Compound & Symmetry & Theory & Result \\
\hline
orthorhombic IMnS & Pmmn, orthorhombic & r2SCAN+rVV10 & unit cell volume 157.4 Å³; number of atoms in the cell 6; volume per atom 26.24 Å³ \\
rhombohedral Mg3Te4Zn & R-3m, rhombohedral & PBEsol & conventional cell volume (hexagonal axes) 600.8 Å³; number of formula units Z 3; volume per atom 25.03 Å³ \\
MgY2NiLi & Cmmm & revPBE & unit cell volume (Z = 4) 475.1 Å³; volume per atom 23.76 Å³ \\
AlB2N2P & P3m1 & BLYP & cell volume V 60.69 Å³; number of atoms in the cell 6 \\